Task: estimate the r2SCAN meta-GGA result for Li2PbNpSe4 (P2/m).
Answer: CBM effective mass 10.00 m_0

Q: What does r2SCAN with HSE06 band edges give for Cr_{Ti} in N2 Sr1 Ti1 (#129) (remark: further charges may be stable)?
A: The full width at half maximum of the emission band at room temperature for electron capture at charge +2 is 0.44 eV.

Task: estimate the DFT (PBEsol) result for B3 Co3 Ni4 (#186).
Answer: theoretical bandgap energy 0.00 eV

Task: estimate the r2SCAN meta-GGA result for La2FePt3Si4 (P-4m2).
Answer: average on-site plus induced spin moment μs per Fe 2.58 μ_B

Q: What does r2SCAN+rVV10 give for amorphous As46Te54 (remark: a learned potential made the glass)?
A: The mass density ρm is 5.35 g/cm3.

Task: estimate the r2SCAN+rVV10 result for As1 Fr1 Pb1 (#160).
Answer: magnitude of e²qQ/h at the As site 62.5 MHz and highest As NQR frequency 31.3 MHz

Q: What does r2SCAN+rVV10 give for CdInSbS (R3m)?
A: The phonon free energy Fph(50 K) is 24 meV/atom, the phonon free energy Fph(100 K) is 18 meV/atom, the phonon free energy Fph(200 K) is -8 meV/atom, the phonon free energy Fph(298 K) is -46 meV/atom, the phonon free energy Fph(600 K) is -203 meV/atom and the phonon free energy Fph(1000 K) is -471 meV/atom.

Q: What does r2SCAN meta-GGA give for YAgSi (P-62m)?
A: The bulk modulus B is 94 GPa.

Task: estimate the r2SCAN meta-GGA result for Co1 Fe1 Rh2 (#119).
Answer: interband ε2 at 0.5 eV 90, interband ε2 at 0.75 eV 67, interband ε2 at 1 eV 53, interband ε2 at 1.25 eV 47, interband ε2 at 1.5 eV 42 and interband ε2 at 2 eV 36

Q: What does r2SCAN+SOC give for Ga1 S3 Si1 (#162)?
A: The thermoelectric power of the undoped crystal parallel to the a axis at 900 K is -535 uV/K and the Sc (undoped, 900 K) is 37 uV/K.

Q: What does r2SCAN meta-GGA give for Fe2 O3 Se2 Sm2 (#139)?
A: The principal component of the electric field gradient at the iron site is 7.46 ×10²¹ V/m², the EFG asymmetry parameter η at the Fe site is 0.46, the principal component of the electric field gradient at the selenium site is -2.78 ×10²¹ V/m² and the EFG asymmetry parameter η at the Se site is 0.00.

Task: estimate the r2SCAN meta-GGA result for Au4 Ga5 Y2 (#69).
Answer: theoretical band gap with SOC 0.00 eV

Q: What does r2SCAN+rVV10 give for Pm-3m ThRh3(111) on P-3m1 ZrS2(0001) (remark: this method failed a lab check: work of separation)?
A: The work of separation (WoS) is 1.59 J/m^2.

Task: estimate the r2SCAN meta-GGA result for KSnAs (P63mc).
Answer: CBM effective mass 0.11 m_0

Q: What does r2SCAN meta-GGA give for Ca2YZn (P4mm)?
A: The absorption cross section per particle volume (C_abs/V) for a small sphere immersed in water, 400 to 700 nm is 39 μm²/μm³ and the absorption cross section per particle volume (C_abs/V) for a small sphere immersed in water, 700 to 1350 nm is 6.3 μm²/μm³.

Task: estimate the r2SCAN meta-GGA result for the B1 Cu1 F5 (010) surface (#15).
Answer: γ_surf 0.25 J/m^2